Simulation summary

AgCaF4Na [Imma] by r2SCAN shifted to the HSE06 gap -> lowest photon energy with direct absorption coefficient α_dir ≥ 1 μm⁻¹ 5.14 eV, calculated absorption threshold measured from the band-gap energy 0.67 eV, lowest photon energy with direct absorption coefficient α_dir ≥ 10 μm⁻¹ 7.34 eV, direct contribution to the absorption coefficient at 589 nm 0.00 per μm, η_max of an ideal 0.5 μm thick solar cell (direct transitions only) 0.0 %